Simulation summary

[r²SCAN] MgHfZn3 [Cmcm]: real part of the dielectric function at 633 nm = -3.9, absorptive part ε2 of the complex permittivity for 633 nm light = 24
[r²SCAN] WCoPt14 [P4/mmm]: formation enthalpy = -0.13 eV per atom
[r²SCAN] CaRh2Al10 [Cmcm]: volume-normalised absorption cross-section of a small spherical particle in water over 400–700 nm = 9.8 μm²/μm³, volume-normalised absorption cross-section of a small spherical particle in water over 700–1350 nm = 3.2 μm²/μm³
[r2SCAN+U] Sr3Sn2MoO9 [C2/m]: mean atomic spin moment of molybdenum including its induced spin density = 2 μB